DFT results

We ran PET-OMat-S (machine-learned potential) on W2Mo2Ni (space group P1) and found that its unit cell volume (5 atoms) is 75.62 Å³.